Calculated properties

[DFT (r2SCAN)] Al2ZnCr [I-4m2], on the lattice of WZnAl2: lowest Γ-point phonon frequency excluding acoustic modes (imaginary reported as negative) = 168.3 cm^-1
[r2SCAN + SOC] Sn2B2O5 [P1], electrons: Seebeck coefficient S at T = 600 K and doping concentration 1e+18 cm⁻³ = -638 μV K⁻¹, Seebeck coefficient S at T = 600 K and doping concentration 1e+19 cm⁻³ = -440 μV K⁻¹, Seebeck coefficient S at T = 600 K and doping concentration 1e+20 cm⁻³ = -248 μV K⁻¹, Seebeck coefficient S at T = 600 K and doping concentration 1e+21 cm⁻³ = -86 μV K⁻¹
[DFT (r2SCAN)] Li4ScPu3Se8 [R-3m]: density of states effective mass for electrons = 16 m0, effective density of states at the conduction band edge at 300 K = 1.6e+21 cm⁻³, spacing of the two lowest conduction bands in the spin channel of the CBM = 0.00 eV, ΔE from CBM to opposite-spin CBM = 0.55 eV, mh = 45 m0, valence band DOS mass = 18 m0
[DFT (r2SCAN)] Ca3Al2Si2 [Immm]: √⟨u_a²⟩ of Si at 298 K = 0.079 Å, rms displacement of Si along the b axis at 298 K = 0.110 Å, √⟨u_c²⟩ of Si at 298 K = 0.094 Å